Simulation summary

formula	space group	functional	result
niobium digermanide	I4/mmm	LDA	cell volume 93.59 Å³; number of atoms in the cell 6; volume per atom 15.60 Å³
Na2MgGeTe4	I-4	r²SCAN	cell volume 562.4 Å³; number of formula units Z 2; volume per atom 35.15 Å³
Rh3AgCu2Al2	Pmmm	SevenNet-0 (machine-learned potential)	cell volume (Z = 1) 110.1 Å³; volume per atom 13.77 Å³
SrLa2ZrO6	R-3	WC	cell volume (hexagonal axes) 475.7 Å³; number of formula units Z 3
PbSi2C3	Imm2	PBEsol	cell volume 153.1 Å³; number of formula units Z 2
phosphorus(III) iodide	R-3	rev-vdW-DF2	cell volume (hexagonal axes, Z = 6) 883.2 Å³
ScAgGaSn	Pmmm	r²SCAN	cell volume 77.72 Å³; number of atoms in the cell 4
zircon-type lutetium(III) phosphate	I4_1/amd	vdW-DF2	cell volume (Z = 4) 293.0 Å³; volume per atom 12.21 Å³
Li2CaAs2	I4/mmm	r²SCAN	cell volume 191.0 Å³; number of formula units Z 2; volume per atom 19.10 Å³
Al3PSb2	P3m1	r²SCAN	cell volume 158.0 Å³; number of formula units Z 1
simple cubic elemental bismuth	Pm-3m	AM05	cell volume (1 atom) 33.57 Å³
Al2Te4O11	P21/c	r2SCANh	cell volume 484.5 Å³; number of atoms in the cell 34
Ag2CdGeTe3S	P1	PBEsol	cell volume (Z = 1) 229.8 Å³; volume per atom 28.72 Å³
Al4NP2Sb	Pmm2	PET-MAD-S 1.6 (machine-learned potential)	cell volume 153.2 Å³; number of formula units Z 1
PtCu2Al	P4/mmm	PBEsol	cell volume (Z = 1) 51.38 Å³
HfZrS3O	Pm	PBE	cell volume (6 atoms) 118.6 Å³; volume per atom 19.77 Å³